Calculated properties

GGA-PBEsol run on K2TeS2 (Cmc2_1, #36) finished: frequency of the lowest Γ-point optical mode (negative values denote imaginary frequencies) = 67.77 cm⁻¹
MACE-MPA-0 (machine-learned potential) run on Ga2InAgBa (Imm2, #44) finished: frequency of the lowest Γ-point optical mode (negative values denote imaginary frequencies) = 55.45 cm⁻¹
GGA-PBEsol run on TiSnGe2O8 (Imm2) finished: frequency of the lowest Γ-point optical mode (negative values denote imaginary frequencies) = 74.19 cm⁻¹, mean clamped-ion dielectric constant = 5.303, direction-averaged n(0) = 2.303
PET-OMAD-S (machine-learned potential) run on InCuZr (P6_3/mmc, #194) finished: frequency of the lowest Γ-point optical mode (negative values denote imaginary frequencies) = 64.83 cm⁻¹
N12 run on GaAl3AsSb3 (Amm2) finished: frequency of the lowest Γ-point optical mode (negative values denote imaginary frequencies) = 49.35 cm⁻¹
MACE-MPA-0 (machine-learned potential) run on Sn3ZnPb2Se6 (C2/m, #12) finished: frequency of the lowest Γ-point optical mode (negative values denote imaginary frequencies) = -85.01 cm⁻¹
MACE-MPA-0 (machine-learned potential) run on Zn3Cd3SSe5 (Cm, #8) finished: frequency of the lowest Γ-point optical mode (negative values denote imaginary frequencies) = 34.63 cm⁻¹
PET-OMat-S (machine-learned potential) run on CaC2N2Se2 (C2/c, #15) finished: frequency of the lowest Γ-point optical mode (negative values denote imaginary frequencies) = -61.07 cm⁻¹